intermetallic Sc₃Cu₂Ru (space group P3̄m1, No. 164) by DFT-PBE => conventional cell volume 102.3 Å³, number of atoms in the cell 6
Rb₂ClF (space group P4/mmm, No. 123) by DFT (LDA) => conventional cell volume (4 atoms) 110.4 Å³
MgSn₂S₃ (magnesium tin sulfide) (space group Immm, No. 71) by AM05 => conventional cell volume (12 atoms) 269.5 Å³
intermetallic HfZrPb (space group P4/nmm, No. 129) by DFT-PBEsol => conventional cell volume 136.6 Å³, number of atoms in the cell 6, volume per atom 22.77 Å³
Li₂MgTi₃O₈ (lithium magnesium titanium oxide) (space group P6₃mc, No. 186) by DFT-r2SCAN => conventional cell volume 288.7 Å³, number of atoms in the cell 28
Zr₂MoS₆ (zirconium molybdenum sulfide) (space group C2/m, No. 12) by r²SCAN+rVV10 => conventional cell volume 388.1 Å³, number of formula units Z 2
intermetallic FeRh₃Al₂ (space group P4/mmm, No. 123) by DFT-PBEsol => conventional cell volume (6 atoms) 78.32 Å³
Tl₂V₄O₁₀(TeO₃) (space group P1, No. 1) by DFT-r2SCAN => conventional cell volume (20 atoms) 329.4 Å³
PdRuSi₂Te₂ (space group P2₁/c, No. 14) by r²SCAN+rVV10 => conventional cell volume 470.9 Å³, number of formula units Z 4
Ba2InOsO6 (space group Fm-3m) by DFT-r2SCAN => conventional cell volume (Z = 4) 558.8 Å³
Nb₁₀Ge₆C (space group P3̄1m, No. 162) by DFT-r2SCAN => conventional cell volume 271.0 Å³, number of formula units Z 1
YWO₄ (yttrium tungsten oxide) (space group Cmmm, No. 65) by DFT-PBEsol => conventional cell volume (12 atoms) 154.5 Å³
ordered Ga₀.₇₅Al₀.₂₅Sb₀.₅As₀.₅ (space group Amm2, No. 38) by DFT-r2SCAN => conventional cell volume (16 atoms) 413.0 Å³
Sn (space group Cmcm, No. 63) by r²SCAN+D3(BJ) => conventional cell volume (24 atoms) 901.8 Å³, volume per atom 37.58 Å³
FeNiAs2 (space group Pmn21) by DFT-r2SCAN => conventional cell volume 113.0 Å³, number of atoms in the cell 8
Zr₂TaSeS₄Te (space group Cm, No. 8) by r²SCAN+D3(BJ) => conventional cell volume 425.7 Å³, number of formula units Z 2, volume per atom 23.65 Å³
Zn₆Te₅Se (space group P31m, No. 157) by Stillinger-Weber (force field) => conventional cell volume (12 atoms) 328.1 Å³
SbAlP₂ (space group P3m1, No. 156) by WC => conventional cell volume 101.0 Å³, number of formula units Z 1
ordered LaIn₀.₂₅Ga₀.₇₅O₃ (space group P1̄, No. 2) by r²SCAN+rVV10 => conventional cell volume 246.0 Å³, number of atoms in the cell 20, volume per atom 12.30 Å³
BaCuSeF (space group P4/nmm) by DFT-r2SCAN => conventional cell volume 163.4 Å³, number of formula units Z 2
LiYZn₄Ge₄ (lithium yttrium zinc germanide) (space group P4mm, No. 99) by optB88-vdW => conventional cell volume (Z = 1) 192.9 Å³
rhombohedral Sb (space group R-3m) by DFT-r2SCAN => conventional cell volume (hexagonal axes, 6 atoms) 189.6 Å³, volume per atom 31.60 Å³
SnGeTe₂ (space group R3m, No. 160) by r²SCAN+rVV10 => conventional cell volume (hexagonal axes) 355.8 Å³, number of formula units Z 3
Li₂Cu₃Si (lithium copper silicide) (space group R3̄m, No. 166) by DFT-r2SCAN => conventional cell volume (hexagonal axes) 237.4 Å³, number of formula units Z 3